Computed values

| Compound | Space group | Case | Functional | Result |
|---|---|---|---|---|
| Na2GeTeO6 | P-31c | at 300 K | r²SCAN | κ_L,a 10 W m-1 K-1; lattice thermal conductivity along [010] 10 W m-1 K-1; lattice thermal conductivity along the c axis 3.2 W m-1 K-1 |
| Sr₂MgIrO₆ | I4/m | - | r²SCAN | frequency of the highest phonon mode 791 cm-1; mean phonon frequency 329 cm-1; Debye temperature θ_D from the average phonon frequency 631 K; maximum phonon gap width Δω_max 146 cm-1; zero-point energy (ZPE) 61.1 meV atom⁻¹; isochoric specific heat capacity (298 K) 0.404 J/g·K |
| Nb₃SBr₄Cl₃ | P3m1 | carriers: electrons | full matrix elements in PBEsol, on HSE06's bands | μ_e from full e–ph matrix elements 2 cm²/Vs |
| Mg₄V₂O₉ | P3̄c1 | - | r²SCAN | rms atomic displacement of magnesium per Cartesian direction at 0 K 0.051 Å; rms atomic displacement of vanadium per Cartesian direction at 0 K 0.039 Å; rms atomic displacement of oxygen per Cartesian direction at 0 K 0.054 Å |
| TiO₂(100) [P4₂/mnm]/cubic RuSi(100) interface | - | - | r2SCAN+rVV10 | interface separation energy 0.80 J m-2; shortest nearest-neighbor distance across the interface 1.73 Å; potential step due to the interface dipole 0.95 eV |
| CaRhBi | Pnma | - | r²SCAN | occupation n_4d per Rh atom 8.7; DOS-weighted average of E − E_F over occupied Rh 4d states -1.92 eV; occupation n_6s per Bi atom 1.7; DOS-weighted average of E − E_F over occupied Bi 6s states -11.33 eV; occupation n_6p per Bi atom 3.8; DOS-weighted average of E − E_F over occupied Bi 6p states -3.12 eV |
| Mg4Ti2O3N3 | P-3m1 | - | GGA-PBEsol | formation energy -2.2 eV atom⁻¹ |
| La₃PS₂ | Immm | - | r2SCAN+rVV10 | formation energy -2.3 eV atom⁻¹ |
| LaRuGa4 | Pmma | - | r²SCAN | interband ε_2 at 0.5 eV 23; interband ε_2 at 0.75 eV 20; interband ε_2 at 1 eV 24; interband ε_2 at 1.25 eV 26; interband ε_2 at 1.5 eV 28; interband ε_2 at 2 eV 25 |
| LuNiSn₄ | Cmmm | - | r²SCAN | absolute value of eQV_zz/h at the nickel nucleus 2.81 MHz; highest NQR transition frequency for Ni 1.41 MHz |
| ZnP₃O₉ | Cc | - | HSE | calculated E_g (one spin channel) 7.63 eV |
| half-Heusler TmNiSb | - | - | r²SCAN | maximum thickness-shear electromechanical coupling coefficient k² 0.9 %; max. e31,f (clamped film) 0.36 C m⁻²; maximum harvesting FOM (e_31,f)²/(ε_0ε_r) 0.76 GPa |